Calculated properties

Task: estimate the r²SCAN+rVV10 result for C12H9CoO4 (No. 15).
Answer: unit-cell volume (104 atoms) 939.1 Å³

Task: estimate the PET-OMat-S (machine-learned potential) result for NaCaSb (F-43m).
Answer: unit-cell volume (12 atoms) 404.5 Å³

Q: What does BEEF-vdW give for MgTi2Ta (No. 65)?
A: The cell volume V (Z = 2) is 149.3 Å³.

Task: estimate the PBEsol+U result for RbKMnF4 (No. 107).
Answer: unit cell volume (14 atoms) 238.3 Å³ and volume per atom 17.02 Å³

Q: What does SOGGA11 give for In2SnGeBi2 (Pm)?
A: The unit cell volume (6 atoms) is 162.8 Å³.

Q: What does DFT (PBEsol) give for Ga2Al2NP3 (No. 8)?
A: The cell volume (Z = 2) is 278.4 Å³.

Task: estimate the rigid-ion Morse (force field) result for Sr2ZrSnO6 (I4/m).
Answer: volume of the conventional unit cell (Z = 2) 275.0 Å³

Task: estimate the DFT (PBE) result for MnCr(BO3)2 (P-1).
Answer: volume of the conventional unit cell 90.40 Å³ and number of atoms in the cell 10

Task: estimate the DFT (PBEsol) result for ordered K0.5Li0.5TaO3 (No. 146).
Answer: cell volume (hexagonal axes) 366.3 Å³ and number of atoms in the cell 30

Task: estimate the r2SCAN meta-GGA result for BeIn2SiN4 (I-4).
Answer: unit-cell volume (Z = 2) 182.6 Å³ and volume per atom 11.41 Å³

Q: What does r2SCAN meta-GGA give for AlWCN (No. 156)?
A: The unit cell volume is 47.27 Å³, the number of atoms in the cell is 4 and the volume per atom is 11.82 Å³.

Task: estimate the r²SCAN+SOC result for CsScCdF6 (No. 149).
Answer: volume of the conventional unit cell 183.9 Å³, number of formula units Z 1 and volume per atom 20.43 Å³

Task: estimate the DFT (PBE) result for ZB GaAs.
Answer: unit-cell volume 191.9 Å³ and number of formula units Z 4

Q: What does r²SCAN+D3(BJ) give for Mg3P2 (No. 164)?
A: The volume of the unit cell (Z = 1) is 94.71 Å³.

Task: estimate the r2SCAN meta-GGA result for BaCaZr2O6 (No. 121).
Answer: volume of the unit cell 279.1 Å³ and number of formula units Z 2

Q: What does PET-OMat-S (machine-learned potential) give for Fe9PtPd2 (No. 65)?
A: The unit cell volume (24 atoms) is 310.9 Å³.